Calculated properties

V2UO6 (P-31m); r2SCAN+U; average partial charge on uranium by Bader partitioning: 3.04 e; average partial charge on vanadium by Bader partitioning: 2.02 e; average partial charge on oxygen by Bader partitioning: -1.18 e
ZrZnAl (Imma); r²SCAN; average partial charge on zirconium by Bader partitioning: 1.06 e; average partial charge on zinc by Bader partitioning: -1.06 e; average partial charge on aluminum by Bader partitioning: 0.00 e
NpO2Br2 (I4/mmm); r2SCAN+rVV10; average partial charge on neptunium by Bader partitioning: 2.66 e; average partial charge on oxygen by Bader partitioning: -0.97 e; average partial charge on bromine by Bader partitioning: -0.36 e
Ca3Ni2Ge8 (Cmmm); r²SCAN; average partial charge on calcium by Bader partitioning: 1.41 e; average partial charge on nickel by Bader partitioning: -0.45 e; average partial charge on germanium by Bader partitioning: -0.42 e
Sn2Rh3Sr (P6/mmm); r²SCAN; average partial charge on strontium by Bader partitioning: 1.42 e; average partial charge on rhodium by Bader partitioning: -0.75 e; average partial charge on tin by Bader partitioning: 0.41 e
AlZnIr2Co2Zr2 (P-4m2); r²SCAN; average partial charge on zirconium by Bader partitioning: 1.65 e; average partial charge on cobalt by Bader partitioning: -0.42 e; average partial charge on iridium by Bader partitioning: -2.22 e; average partial charge on zinc by Bader partitioning: 0.23 e; average partial charge on aluminum by Bader partitioning: 1.76 e
Zn2KCl5 (P2_1/m); r2SCAN+rVV10; average partial charge on potassium by Bader partitioning: 0.88 e; average partial charge on zinc by Bader partitioning: 1.18 e; average partial charge on chlorine by Bader partitioning: -0.65 e
Cu4NaSb2 (R-3m); r²SCAN; average partial charge on sodium by Bader partitioning: 0.85 e; average partial charge on copper by Bader partitioning: 0.01 e; average partial charge on antimony by Bader partitioning: -0.44 e
Ga12Zn7Mg (R-3); r²SCAN; average partial charge on magnesium by Bader partitioning: 1.55 e; average partial charge on zinc by Bader partitioning: -0.03 e; average partial charge on gallium by Bader partitioning: -0.11 e
InAu2Pd9 (P4/mmm); r²SCAN; average partial charge on palladium by Bader partitioning: -0.06 e; average partial charge on gold by Bader partitioning: -0.16 e; average partial charge on indium by Bader partitioning: 0.88 e
SrZn2(AsO4)2 (P21/c); r²SCAN; average partial charge on strontium by Bader partitioning: 1.72 e; average partial charge on zinc by Bader partitioning: 1.37 e; average partial charge on arsenic by Bader partitioning: 2.83 e; average partial charge on oxygen by Bader partitioning: -1.27 e
CeNi3In6 (Pmmn); r²SCAN; average partial charge on cerium by Bader partitioning: 1.37 e; average partial charge on nickel by Bader partitioning: -0.52 e; average partial charge on indium by Bader partitioning: 0.03 e
Bi4La5Sb (I4/m); r2SCAN+rVV10; average partial charge on lanthanum by Bader partitioning: 1.57 e; average partial charge on bismuth by Bader partitioning: -1.55 e; average partial charge on antimony by Bader partitioning: -1.64 e
Zn3Sb4O6F6 (I-43m); r²SCAN; average partial charge on zinc by Bader partitioning: 1.48 e; average partial charge on antimony by Bader partitioning: 2.06 e; average partial charge on oxygen by Bader partitioning: -1.30 e; average partial charge on fluorine by Bader partitioning: -0.81 e
Bi3RhCa3 (C2/m); r2SCAN+rVV10; average partial charge on calcium by Bader partitioning: 1.37 e; average partial charge on rhodium by Bader partitioning: -1.01 e; average partial charge on bismuth by Bader partitioning: -1.03 e
NpBaCsBr6 (P-31c); r2SCAN+U; average partial charge on cesium by Bader partitioning: 0.88 e; average partial charge on barium by Bader partitioning: 1.58 e; average partial charge on neptunium by Bader partitioning: 2.01 e; average partial charge on bromine by Bader partitioning: -0.75 e